RbCaNpCl6 (No. 163) | r²SCAN+U | μ_0M_s 0.15 T
ZrV3Rh6 (No. 11) | r2SCAN meta-GGA | μ_0M_s 0.18 T | spin polarization at the Fermi level 32 %
Ba6CuAg3 (No. 11) | r2SCAN meta-GGA | μ_0M_s 0.016 T | spin polarization at the Fermi level -11 %
TiFe6Ga6 (No. 71) | r2SCAN meta-GGA | μ_0M_s 0.90 T | spin polarization at the Fermi level 37 %
MgMnCr4Se8 (F-43m) | r2SCAN meta-GGA | μ_0M_s 0.65 T
Cs2KWF6 (No. 166) | r²SCAN+U | μ_0M_s 0.17 T
BaMnFeP2 (No. 119) | r2SCAN meta-GGA | μ_0M_s 0.11 T | spin polarization at the Fermi level 88 %
Rb2U3PuO12 (No. 166) | r2SCAN meta-GGA | μ_0M_s 0.13 T
ZnNi7Fe16O32 (No. 1) | r²SCAN+U | μ_0M_s 0.48 T
Rb2NiBr4Cl2 (No. 139) | r²SCAN+U+rVV10 | μ_0M_s 0.014 T | spin polarization at the Fermi level 49 %
La2Ir4BiSb3 (No. 115) | r2SCAN meta-GGA | μ_0M_s 0.043 T | spin polarization at the Fermi level 13 %
K6TlF12 (No. 148) | r2SCAN meta-GGA | μ_0M_s 0.094 T
La2CuRuO6 (No. 12) | r2SCAN meta-GGA | μ_0M_s 0.28 T | spin polarization at the Fermi level -100 %
Ni2Mn3O8 (No. 12) | r²SCAN+U | μ_0M_s 0.45 T
ZnCrF5 (No. 15) | r²SCAN+U | μ_0M_s 0.41 T
Na2CrTi2Se6 (No. 2) | r2SCAN meta-GGA | μ_0M_s 0.19 T
Rb3NaCd2F9 (No. 164) | r2SCAN meta-GGA | μ_0M_s 0.047 T | spin polarization at the Fermi level -100 %
HgVSeS (No. 160) | r²SCAN+rVV10 | μ_0M_s 0.13 T | spin polarization at the Fermi level -61 %
La4ScZn (No. 123) | r2SCAN meta-GGA | μ_0M_s 0.010 T | spin polarization at the Fermi level -1 %
CoRuS4 (P21/c) | r2SCAN meta-GGA | μ_0M_s 0.13 T | spin polarization at the Fermi level 100 %
CuFe3Cr8S16 (No. 160) | r2SCAN meta-GGA | μ_0M_s 0.26 T | spin polarization at the Fermi level 100 %
CuOsO4 (No. 13) | r2SCAN meta-GGA | μ_0M_s 0.18 T | spin polarization at the Fermi level 70 %
Al2Cr4Se9 (No. 165) | r2SCAN meta-GGA | μ_0M_s 0.46 T
Cs2UF6 (No. 164) | r²SCAN+U | μ_0M_s 0.12 T